## zinc(II) oxide, Ga–F complex (GaZn–FO)
HSE06 results
remark: shallow levels aren't counted
only stable charge state: 2 e

## monoclinic NpAg2Rb2Se4 [C2/m, No. 12]
r2SCAN+rVV10 results
net magnetization: 0.0 μB per atom

## rhombohedral RhIr3P4S4 [R3, No. 146]
HSE06 results
formation enthalpy: -1.0 eV per atom

## tetragonal AgAcOS [P4/nmm, No. 129]
r2SCAN results
Bader partial charge averaged over Ag sites: 0.31 e
Bader partial charge averaged over Ac sites: 2.20 e
Bader partial charge averaged over O sites: -1.44 e
Bader partial charge averaged over S sites: -1.07 e

## tetragonal CuAg2PTe4 [I-4, No. 82]
HSE06 + spin-orbit coupling results
a-axis electrical conductivity per relaxation time σ/τ of the undoped material at room temperature: 0.00096 ×10¹⁸ per Ω m s
a-axis electrical conductivity per relaxation time σ/τ of the undoped material at 600 K: 0.11 ×10¹⁸ per Ω m s
a-axis electrical conductivity per relaxation time σ/τ of the undoped material at 900 K: 0.71 ×10¹⁸ per Ω m s
undoped conductivity σ along lattice vector c divided by scattering time τ at room temperature: 0.0013 ×10¹⁸ per Ω m s
undoped conductivity σ along lattice vector c divided by scattering time τ at 600 K: 0.10 ×10¹⁸ per Ω m s
undoped conductivity σ along lattice vector c divided by scattering time τ at 900 K: 0.57 ×10¹⁸ per Ω m s

## tetragonal Mn4CsCl9 [I41/a, No. 88], T/K = 300
r2SCAN+U+rVV10 results
3rd-order/2nd-order force ratio in percent for thermal displacements with classical statistics: 24
percent of heat-carrying phonon scattering due to four-phonon processes: 11
100 × κC/(κP + κC): 33

## 2H-WSe2 [P63/mmc], Mo on W's site next to interstitial H
HSE06 results
binding energy Eb (positive means attraction) for Fermi level at the valence band maximum: 0.00 eV
binding energy Eb (positive means attraction) for Fermi level in the middle of the gap: 0.00 eV
binding energy Eb (positive means attraction) for Fermi level at the conduction band minimum: 0.25 eV
binding energy Eb (positive means attraction) for neutral defects: 0.25 eV

## orthorhombic PbSnIn2Ag8Sb4 [Cmmm, No. 65]
SG4 results
formation enthalpy: 0.1 eV per atom